Formula; Space group; Method; Result
cesium potassium manganese chloride CsKMn2Cl6; C2/c, no. 15; r2SCAN+U+rVV10; "unit cell volume 1275 Å³; number of formula units Z 4"
ZnGaSbTe; P3m1; r2SCAN+rVV10; "unit cell volume (Z = 3) 340.2 Å³; volume per atom 28.35 Å³"
LiMn4Pt3; Pmmm; r²SCAN; "unit cell volume 115.4 Å³; number of atoms in the cell 8"
Ca2RuO5; P21/c; r²SCAN; unit cell volume (Z = 4) 400.0 Å³
L10 ZnPt; P4/mmm; MS-PBEl; "unit cell volume 28.04 Å³; number of atoms in the cell 2"
Al3PAsSb; Cm; optPBE-vdW; "unit cell volume 297.3 Å³; number of formula units Z 2"
HgZnSeTe; R3m, no. 160; Stillinger-Weber (force field); "unit cell volume (hexagonal axes, 12 atoms) 338.7 Å³; volume per atom 28.22 Å³"
magnesium copper oxide MgCuO2; P4mm, no. 99; LDA; "unit cell volume 146.6 Å³; number of formula units Z 3"
molybdenum dioxide; R3m, no. 160; vdW-DF-cx; unit cell volume (hexagonal axes, 9 atoms) 101.0 Å³
thallium lead sulfide TlPb7S8; Fm-3m, no. 225; PBEsol; "unit cell volume (Z = 4) 1630 Å³; volume per atom 25.47 Å³"
chromium vanadium molybdenum oxide CrVMo2O6; P1, no. 1; r2SCAN+U; "unit cell volume 219.4 Å³; number of formula units Z 2"
rubidium lead oxide Rb2Pb2O3; I213, no. 199; HSEsol; "unit cell volume 649.3 Å³; number of formula units Z 4"
cobalt ruthenium nickel germanide CoRuNi2Ge4; Pm, no. 6; PBEsol; unit cell volume (Z = 1) 107.2 Å³
Ba3La4S9; R3; PBEsol; "unit cell volume (hexagonal axes) 1490 Å³; number of formula units Z 3"
Y6CoBr10; P-1; r²SCAN; unit cell volume (17 atoms) 533.4 Å³
Sn2SSe; R-3m, no. 166; PET-MAD-S 1.6 (machine-learned potential); "unit cell volume (hexagonal axes) 312.5 Å³; number of formula units Z 3"